First-principles data

With GGA-PBE, we obtain for trigonal Ba2SrZr2SnO9 (P3m1) a unit cell volume (15 atoms) of 221.6 Å³. Calculations on tetragonal Ca4CuAg3Te4F4 (I-42m) with r²SCAN yield a unit cell volume (32 atoms) of 652.8 Å³ and a volume per atom of 20.40 Å³. With r²SCAN, we obtain for monoclinic BaAs2O6 (C2/c) a unit cell volume of 513.0 Å³ and a number of atoms in the cell of 36. Calculations on rhombohedral CaCu4As2 (R-3m) with r²SCAN yield a unit cell volume (hexagonal axes, 21 atoms) of 332.8 Å³.